Simulation summary

| Formula | Space group | Theory | Result |
|---|---|---|---|
| Ag7Al | No. 2 | GFN1-xTB (tight binding) | conventional cell volume (8 atoms) 147.9 Å³; volume per atom 18.49 Å³ |
| Fe11Ti4O20 | No. 15 | r2SCAN+U | conventional cell volume (Z = 4) 1547 Å³; volume per atom 11.05 Å³ |
| CoCuAl | No. 74 | MACE-MPA-0 (machine-learned potential) | conventional cell volume (Z = 4) 154.5 Å³ |
| CaZnGa | No. 194 | HSEsol | conventional cell volume (6 atoms) 125.4 Å³ |